DFT results

| Compound | Space group | Theory | Total spin moment [μB/formula unit] |
|---|---|---|---|
| LiAlTe2 | P3m1 | r2SCAN+D4 | 0.00 |